According to DFT (r2SCAN), BaF₆ (space group Fddd) has a net moment of 0.00 μB/formula unit.

According to DFT (r2SCAN), LiVCoGe (space group F-43m) has a total spin moment of 1.0 μB/formula unit.

According to DFT (LDA), CrPt₆In (space group P4/mmm) has a net magnetic moment of 2.24 μB per formula unit.

At the r2SCAN+rVV10 level, Sr3Co2O6 (space group R-3c) (remark: the magnetic order is undecided) shows a net moment per formula unit of 0.00 μB.

At the r2SCAN+U level, Ni₇GeO₁₂ (space group P1) shows a magnetic moment of 8.0 μB per formula unit.

According to r2SCAN+rVV10, GdOCl (space group R-3m) has a total magnetic moment of 0.00 μB/formula unit.

According to r2SCAN+rVV10, Bi₂Mo₂O₇ (space group Fd-3m) has a net moment of 4.00 μB/formula unit.

According to r2SCAN+rVV10, MgNiI₂ (space group P3m1) has a magnetic moment of 0.00 μB per formula unit.

At the r2SCAN+rVV10 level, BaHgSn (space group P63mc) shows a magnetic moment per formula unit of 0.00 μB.

At the DFT (r2SCAN) level, calcium acid pyrophosphate (space group C2/c) shows a total spin moment per formula unit of 0.00 μB.

According to DFT (LDA), Mn₃Ni₃Sn₂ (space group Pm) (remark: another spin order may be lower) has a total magnetic moment of 4.38 μB per formula unit.

According to DFT (r2SCAN), Zr₅Bi₃Se (space group P6₃/mcm) has a magnetic moment of 0.00 μB per formula unit.